Calculated properties

We ran PET-OMAD-S (machine-learned potential) on MoPt2-type CrNi2 (Immm) and found that its cell volume (Z = 2) is 63.00 Å³. We ran HSE06 on LuNbSi (P4/nmm) and found that its unit cell volume (6 atoms) is 118.9 Å³. We ran r2SCAN on Nb5W4Mo (P4/mmm) and found that its conventional cell volume is 167.9 Å³, its number of formula units Z is 1 and its volume per atom is 16.79 Å³. We ran r2SCAN on Li3Ge (Fm-3m) and found that its cell volume (16 atoms) is 238.7 Å³ and its volume per atom is 14.92 Å³.